CsDyMo2O8 in P2/c, (100) surface, ending in half a plane of Cs over O, from the bulk band edges
functional: HSE06 hybrid DFT
remark: 4f levels left out
surface electron affinity χ: 0.96 eV